DFT results

* ScIn2VO6 (space group R3), at 300 K: r²SCAN+U a-axis lattice thermal conductivity 6.2 W/mK, lattice thermal conductivity along [010] 6.2 W/mK, LTC along the c-axis 6.4 W/mK
* SbSiTe3 (space group R-3, #148): a fit to the RPA's screening (on r²SCAN's bands) range-separation parameter 1.15 Å⁻¹
* a-C$_{79}$H$_{21}$ (density 2.713 g/cm³): r²SCAN+rVV10 (remark: a learned potential made the glass; the glass is under strong stress; this method failed its lab check; its conductivities tend to be low) thermal conductivity at 600 K from Allen-Feldman theory 2.89 W/mK
* SrY$_2$RhO$_6$ (space group P2$_1$/c, #14): r2SCAN electron effective mass m$_n$* (density of states) 14 m_e, 300 K effective density of conduction-band states N$_C$ 1.3e+21 cm⁻³, gap to the next-higher conduction band in the same spin channel 0.00 eV, effective hole mass 8.2 m_e, DOS effective mass m*$_{DOS}$ (holes) 6.0 m_e, N$_V$ (300 K) 3.7e+20 cm⁻³
* Sr$_6$Au$_5$Sn (space group Immm, #71): r2SCAN Sr-4d N(E$_F$) per eV per Sr atom 0.62, Au-5d N(E$_F$) per eV per Au atom 0.048, Sn-5s N(E$_F$) per eV per Sn atom 0.024, Sn-5p N(E$_F$) per eV per Sn atom 0.64
* BaCu4TiO(PO4)4 (space group P4212): r2SCAN net spin moment 0.00 μB per atom
* AgNbO3 (space group R3c): r²SCAN shifted to the HSE06 gap zero-frequency electronic refractive index 2.35, ε$_∞$ 5.53, n at 589 nm 2.45, static electronic birefringence 0.111, birefringence at 589 nm 0.129, Abbe number 17
* Cd$_4$Zn$_3$S$_6$Se (space group R3m, #160): HSE06 lattice constant a 4.034 angstrom, c lattice constant 70.07 angstrom, D$_{calc}$ 4.628 g/cc, mean nearest-neighbor separation 2.446 angstrom, distance from selenium to the closest atom in its first coordination shell 2.457 angstrom, longest center-to-vertex distance in the Se coordination polyhedron 2.589 angstrom
* Zr6RhIn (space group R-3): r2SCAN single-crystal elastic constant C15 -4.6 GPa
* InCuTiCl$_6$ (space group P312, #149): PBEsol ΔH$_f$ -1.17 eV/atom
* YCd$_4$O(BO$_3$)$_3$ (space group Cm, #8): r2SCAN calculated minimum direct band gap 2.81 eV
* Y$_3$AlN (space group Pm-3m, #221): r2SCAN electron-phonon coupling strength 0.22, proportion of the total e-ph coupling strength λ carried by the three lowest-lying branches 18 %, T$_c$ 0.00 K, T$_c$^aniso 0.00 K, electronic heat capacity coefficient renormalised by electron-phonon coupling 5.7 mJ/(K² mol of formula units), spin-summed density of states at the Fermi energy 0.40 per eV per atom
* TiCrAs (space group P-62m, #189): r2SCAN average on-site IFC (Ti) 125 N/m, average on-site IFC (Cr) 162 N/m, average on-site IFC (As) 205 N/m
* MoRh5 (space group Cmmm): r2SCAN Mo-4d N(E$_F$) per eV per Mo atom 0.55, Rh-4d N(E$_F$) per eV per Rh atom 0.73
* Pb$_x$Mg$_{1-x}$S (x = 0.491) (space group Fm-3m, #225), disordered solid solution: HSE06 calculated E$_{gap}$ with SO coupling 1.65 eV
* potassium nitrate phase II: BLYP ΔH$_f$ -0.94 eV/atom; vs measured: formation enthalpy = -495 kJ/mol (298 K)
* Sc$_6$Sn$_2$O(111) slab (space group Fm-3m, #225), 20.5 Å film: r2SCAN mean nearest-neighbor separation 2.428 angstrom, extent of the slab's atomic coordinates along the surface normal 18.14 angstrom, minimum atomic pair distance r$_{min}$ 2.210 angstrom
* B6Na2O11Zn (space group C2/c, #15): r2SCAN highest phonon frequency ω$_{max}$ 1544 cm-1, frequency of the highest longitudinal optical (LO) mode at the Γ point 1543 cm-1, average phonon frequency ⟨ω⟩ 608 cm-1, Debye temperature from the first moment of the phonon density of states 1166 K, maximum phonon gap 121 cm-1, ZPVE 113.0 meV atom⁻¹
* LaGdV$_2$O$_8$ (space group I-4m2, #119): r2SCAN V–O nearest-neighbor distance 1.71 angstrom, Gd–O nearest-neighbor distance 2.39 angstrom, La–O nearest-neighbor distance 2.43 angstrom
* Li$_3$AuO$_2$ (space group P4$_2$/mnm, #136): r2SCAN calculated bandgap energy 3.05 eV
* Ac$_5$Os$_2$O$_{12}$ (space group C2/m, #12): r2SCAN energy above the convex hull 71 meV atom⁻¹, E$_{coh}$ per atom 6.40 eV/atom, D$_{calc}$ 9.07 g/cc, ΔE$_f$ with SOC -2.823 eV/atom
* orthorhombic lanthanum disulfide, at 600 K: r2SCAN single-grain lattice thermal conductivity κ$_l$ (a axis, 100 nm grain) 1.3 W/mK, κ$_L$ along b in a single 100 nm grain 1.1 W/mK, c-axis lattice thermal conductivity of a single 100 nm grain 1.4 W/mK
* ZrTi$_2$O$_6$ (space group Cm, #8): r2SCAN rms displacement of O along the a axis at 298 K 0.081 angstrom, rms vibrational amplitude of O in the b direction at 298 K 0.090 angstrom, square root of the c-axis mean-square displacement (MSD) of O at 298 K 0.083 angstrom
* C9H7N5 (space group P-1): r²SCAN+rVV10 single-crystal elastic constant C24 6.4 GPa, single-crystal elastic constant C25 3.1 GPa, single-crystal elastic constant C26 -3.0 GPa, single-crystal elastic constant C34 1.3 GPa, single-crystal elastic constant C35 -2.2 GPa, single-crystal elastic constant C36 2.4 GPa
* Zn2Ni3O8 (space group C2/m), (100) surface, ending in Zn over 4 O, from the bulk band edges: HSE06 E$_{vac}$ − E$_{VBM}$ 7.83 eV
* Cu$_2$HgSnSe$_4$ (space group Pmn2$_1$, #31): r²SCAN + spin-orbit coupling (remark: The undoped crystal's own electrons and holes change the coefficient by 10 μV/K or more up to 10¹⁹ per cm³ at 300 K, up to 10²⁰ at 600 K and up to 10²⁰ at 900 K, and the second set's often at heavier doping and lower temperature too. Those values, of which some even have their sign reversed, hang on the gap, and on giving electrons and holes the same relaxation time. r2SCAN can close a real gap) thermoelectric power of the undoped crystal parallel to the a axis at 300 K -61 uV/K, thermoelectric power of the undoped crystal parallel to the a axis at 600 K -49 uV/K, thermoelectric power of the undoped crystal parallel to the a axis at 900 K -54 uV/K, b-axis Seebeck coefficient α$_b$ (undoped, T = 300 K) -75 uV/K, b-axis Seebeck coefficient α$_b$ (undoped, T = 600 K) -71 uV/K, b-axis Seebeck coefficient α$_b$ (undoped, T = 900 K) -81 uV/K
* C$_{16}$H$_8$F$_8$I$_4$S$_2$ (space group P-1, #2): r²SCAN+rVV10 shifted to the HSE06 gap refractive index at 589 nm in a direction 37° from the b axis 1.66, refractive index at 589 nm at 44° to the c axis 1.86, refractive index at 589 nm at 50° to the c axis 2.23
* Gd$_2$IrO$_6$ (space group P2$_1$2$_1$2$_1$, #19): r2SCAN highest phonon frequency ω$_{max}$ 751 cm-1, frequency of the highest longitudinal optical (LO) mode at the Γ point 751 cm-1, average phonon frequency ⟨ω⟩ 334 cm-1, Debye temperature from the first moment of the phonon density of states 642 K, maximum phonon gap 27 cm-1, ZPVE 62.2 meV atom⁻¹
* LiPbCrO$_4$ (space group Imma, #74): HSE06 calculated bandgap energy 2.33 eV
* Mo(110)/LiTaO$_3$(11−20) (lithium niobate type) interface: r²SCAN+rVV10 (remark: this method failed a lab check: a work of adhesion's change between two substrates) equilibrium contact angle 110 °
* ordered Ti$_3$In$_{0.5}$Ga$_{0.5}$ (space group Pm-3, #200): r2SCAN (remark: metallic, and in good metals electrons carry most of the heat) minimum phonon thermal conductivity 1.0 W/mK
* Y$_6$GeTe$_3$Se$_2$ (space group C2/m, #12): HSE06 calculated bandgap energy 0.00 eV